Mn<sub>3</sub>AuZn<sub>2</sub> (#65) by GGA-PBEsol => conventional cell volume (Z = 2) 166.0 Å³
MoAl<sub>5</sub> (#167) by r²SCAN => conventional cell volume (hexagonal axes, 36 atoms) 545.5 Å³
K<sub>2</sub>TlInBr<sub>4</sub> (#10) by r2SCAN+SOC => conventional cell volume 292.8 Å³, number of atoms in the cell 8
CdAg<sub>4</sub>Sb<sub>2</sub> (#166) by PET-MAD-S 1.6 (machine-learned potential) => conventional cell volume (hexagonal axes) 457.2 Å³, number of atoms in the cell 21
MoW<sub>2</sub>O<sub>9</sub> (#65) by r²SCAN => conventional cell volume 357.9 Å³, number of atoms in the cell 24
TiW (#156) by r²SCAN => conventional cell volume 100.1 Å³, number of atoms in the cell 6
BiHf<sub>7</sub>Si<sub>7</sub>O<sub>27</sub>(BO<sub>3</sub>)(O<sub>2</sub>) (#6) by r2SCAN+rVV10 => conventional cell volume (48 atoms) 527.0 Å³, volume per atom 10.98 Å³
V<sub>6</sub>Bi<sub>3</sub>Sb (#160) by PET-MAD-S 1.6 (machine-learned potential) => conventional cell volume (hexagonal axes, Z = 3) 564.3 Å³
ZrPt (Pm-3m) by r2SCAN+rVV10 => conventional cell volume 36.98 Å³, number of atoms in the cell 2
HfSiTe (#129) by r²SCAN => conventional cell volume 138.0 Å³, number of atoms in the cell 6, volume per atom 23.00 Å³
TiMo<sub>3</sub>C<sub>2</sub>N<sub>2</sub> (#164) by r²SCAN => conventional cell volume 81.46 Å³, number of atoms in the cell 8, volume per atom 10.18 Å³
Na<sub>3</sub>SeO<sub>4</sub>F (#215) by GGA-PBEsol => conventional cell volume (9 atoms) 126.9 Å³, volume per atom 14.09 Å³
TlGaSSe (#187) by PBE+D3(BJ) => conventional cell volume 207.6 Å³, number of atoms in the cell 8, volume per atom 25.95 Å³
V<sub>2</sub>Mo<sub>5</sub>S<sub>13</sub> (#146) by LDA => conventional cell volume (hexagonal axes, Z = 6) 1957 Å³, volume per atom 16.31 Å³
V<sub>3</sub>O<sub>8</sub> (#65) by r²SCAN => conventional cell volume (22 atoms) 260.0 Å³
Fe<sub>2</sub>F<sub>7</sub> (#148) by r2SCAN+U => conventional cell volume (hexagonal axes) 2845 Å³, number of atoms in the cell 216
InGa<sub>3</sub>Sb<sub>4</sub> (#38) by r²SCAN => conventional cell volume 486.9 Å³, number of formula units Z 2
Ta<sub>3</sub>Al<sub>5</sub> (#123) by PET-OMAD-S (machine-learned potential) => conventional cell volume 128.1 Å³, number of formula units Z 1
Hg<sub>3</sub>STe<sub>2</sub> (#156) by PET-OMat-S (machine-learned potential) => conventional cell volume 201.4 Å³, number of atoms in the cell 6
La<sub>2</sub>Zn<sub>2</sub>SbAsO<sub>2</sub> (#99) by r²SCAN => conventional cell volume (Z = 1) 161.9 Å³, volume per atom 20.24 Å³
Heusler Co<sub>2</sub>MnSi (#225) by r2SCANh => conventional cell volume (Z = 4) 173.4 Å³
BaAl<sub>4</sub>GeTe<sub>8</sub> (#5) by r²SCAN => conventional cell volume (Z = 2) 979.2 Å³
Na3VB6O13 (P212121) by GGA-PBEsol => conventional cell volume 989.0 Å³, number of atoms in the cell 92, volume per atom 10.75 Å³
MnS2 (R-3m) by rVV10 => conventional cell volume (hexagonal axes) 179.1 Å³, number of atoms in the cell 9